DFT results

Calculations on GaZn3Cu (Cmcm) with DFT-PBEsol yield a unit-cell volume of 281.7 Å³ and a number of formula units Z of 4.
Calculations on Ti2W5Co (P4/mmm) with DFT-r2SCAN yield a unit-cell volume of 122.6 Å³ and a number of formula units Z of 1.
Calculations on SrSnNbN3 (I4mm) with DFT-r2SCAN yield a unit-cell volume (Z = 2) of 236.3 Å³ and a volume per atom of 19.69 Å³.
Calculations on Ga2B2N2SbAs (Cm) with DFT-r2SCAN yield a unit-cell volume of 222.2 Å³, a number of formula units Z of 2 and a volume per atom of 13.89 Å³.
Calculations on tetragonal silicon disulfide with rev-vdW-DF2 yield a unit-cell volume of 259.0 Å³ and a number of formula units Z of 4.
With DFT-r2SCAN, we obtain for GaMgSc (P63/mmc) a unit-cell volume of 115.1 Å³ and a number of formula units Z of 2.
With r2SCAN+rVV10, we obtain for spinel MgLu2Se4 a unit-cell volume of 1484 Å³, a number of atoms in the cell of 56 and a volume per atom of 26.50 Å³.
With optB88-vdW, we obtain for Bi2K (Fd-3m) a unit-cell volume of 896.4 Å³ and a number of formula units Z of 8.
Calculations on SnTlCaLi (F-43m) with PET-MAD-S 1.6 (machine-learned potential) yield a unit-cell volume (16 atoms) of 402.4 Å³.
Calculations on FeCuK2F6 (P4/mmm) with DFT-PBE yield a unit-cell volume of 146.1 Å³ and a number of atoms in the cell of 10.
With r2SCAN+U, we obtain for V2Co2MgO8 (Pm) a unit-cell volume (13 atoms) of 153.5 Å³.
With DFT-PBE, we obtain for GaInP2 (Cm) a unit-cell volume of 575.1 Å³ and a number of formula units Z of 6.